DFT results

[r2SCAN+U shifted to the HSE06 gap] CoFe5(PO4)6 (R3): refractive index for 589 nm light polarised normal to the c axis = 1.97, nc(589 nm) = 1.96
[r2SCAN+rVV10] Ta2C (10-10) [P-3m1]/HfO2 (100) [Pca2_1] junction: closest atomic contact across the interface = 2.03 angstrom, interfacial dipole = 0.0533 eV
[GGA-PBEsol] SrPdFeAs2 (F222), +0.8% uniaxial strain along [001]: magnetic moment per atom = 0.00 μ_B/atom
[r2SCAN+rVV10] (010)-oriented InScZnSe3 surface (#63), top layer half a layer of In, then 2 Se: γ_surf = 0.26 J/m^2
[rev-vdW-DF2] Bi2AsS2 (#12): average volume per atom = 25.8 Å³ per atom
[r2SCAN meta-GGA] Au5Sc3 (#123): Im ε_inter at ħω = 0.5 eV = 38, Im ε_inter at ħω = 0.75 eV = 29, Im ε_inter at ħω = 1 eV = 12, Im ε_inter at ħω = 1.25 eV = 11, Im ε_inter at ħω = 1.5 eV = 13, Im ε_inter at ħω = 2 eV = 15
[rev-vdW-DF2] CoAsO4 (#10) (remark: doubtful: two programs disagree under rev-vdW-DF2): calculated bandgap energy = 1.10 eV
[r2SCAN meta-GGA] RbNCO (#160): lowest optical phonon frequency at Γ (imaginary shown as negative) = 110.5 cm-1
[r2SCAN meta-GGA] Ir7Zn (Fm-3m): average volume per atom = 14.1 Å³ per atom
[r2SCAN+rVV10] C44H28LiN4 (#2): average partial charge on lithium by Bader partitioning = 0.90 e, average partial charge on carbon by Bader partitioning = 0.06 e, average partial charge on nitrogen by Bader partitioning = -1.26 e, average partial charge on hydrogen by Bader partitioning = 0.06 e
[r2SCAN meta-GGA] Ni4VNb4P4 (#87): bulk modulus B0 = 230 GPa
[r2SCAN meta-GGA] (10-1)-oriented FeGe2 surface (#12), top layer Ge, then Ge and Fe: work function φ = 4.62 eV
[r2SCAN meta-GGA] Ni3Ca4C4N (#12): density of electronic states at εF = 0.30 per eV per atom
[r2SCAN meta-GGA] full-Heusler SnHfNi2 (#225): C11 = 211 GPa, C12 = 149 GPa, C44 = 84.5 GPa
[MACE-MPA-0 (machine-learned potential)] Al3Cu2Pt (#65): lowest optical phonon frequency at Γ (imaginary shown as negative) = 82.47 cm-1
[HSE06 hybrid DFT] MoCrV8 (#12) (remark: doubtful: it relaxed to a cell whose proportions differ from the given one's by over 8%): near-Fermi-level density of states (DOS, window half-width ≈ 0.2 eV) = 0.824 states/eV per atom
[r2SCAN+U] V2Ni2SrO8 (#110): electron density-of-states effective mass = 9.3 m₀, effective conduction band density of states (300 K) = 7.1e+20 cm⁻³, splitting between the lowest CB and the next like-spin CB = 0.00 eV, effective mass of holes = 15 m₀, hole DOS effective mass = 11 m₀, effective density of states for holes at T = 300 K = 9.1e+20 cm⁻³
[r2SCAN with the coupling to phonons] BiCa3SrTe3 (#221): r2SCAN Sommerfeld coefficient = 16.32 mJ/(mol K²)
[r2SCAN+rVV10] amorphous silicon aluminum boron oxynitride (Si0.68Al0.26B0.06O1.384N0.304) (remark: a learned potential made the glass): electronic contribution to the dielectric constant = 2.63, εs = 5.85
[HSE06 with spin–orbit coupling] AuTe2Cl (#63): Seebeck coefficient S (undoped, DOS scattering, 300 K) = 74 μV/K, Seebeck coefficient S (undoped, DOS scattering, 600 K) = 78 μV/K, Seebeck coefficient S (undoped, DOS scattering, 900 K) = 71 μV/K
[HSE06 with spin–orbit coupling] 21R-SiC (#160), hole-type charge carriers: largest ratio of power factor to scattering time at 300 K = 11 ×10¹⁰ W/(m K² s)
[r2SCAN meta-GGA] In3Au2CuY2Ca (#38): reflectance at 450 nm = 48 %, reflectance at 550 nm = 57 %, reflectance at 633 nm = 64 %, reflectance at 650 nm = 64 %
[r2SCAN meta-GGA] La3FeInS7 (P63), (10-10) surface, ending in half a plane of Fe over S, S, S, La, LaS, InS, La, S, S, S, S, La, InS, LaS, La, S, S, S, 2 Fe and S: γ_surf = 0.59 J/m^2
[r2SCAN+rVV10] Ge2SSe2Te (#156): cell parameter a = 3.592 angstrom, unit cell dimension c = 12.58 angstrom, theoretical density = 5.470 g/cm³, mean nearest-neighbour distance = 2.563 angstrom